Simulation summary

At the r²SCAN + SOC level, holes in YAsSe (space group Pnma) (remark: The undoped crystal's own electrons and holes change the coefficient by 10 μV/K or more up to 10¹⁹ per cm³ at 300 K, up to 10²⁰ at 600 K and up to 10²⁰ at 900 K, and the second set's often at heavier doping and lower temperature too. Those values, of which some even have their sign reversed, hang on the gap, and on giving electrons and holes the same relaxation time. r2SCAN usually makes a gap too narrow) shows a highest power factor over relaxation time (300 K) of 11 ×10¹⁰ W/(m K² s), a highest power factor over relaxation time (600 K) of 31 ×10¹⁰ W/(m K² s) and a highest power factor over relaxation time (900 K) of 49 ×10¹⁰ W/(m K² s).

At the HSE06 + SOC level, CB electrons in Ba4Nb2WO12 (space group R3m) shows a highest power factor over relaxation time (300 K) of 6.6 ×10¹⁰ W/(m K² s), a highest power factor over relaxation time (600 K) of 22 ×10¹⁰ W/(m K² s) and a highest power factor over relaxation time (900 K) of 37 ×10¹⁰ W/(m K² s).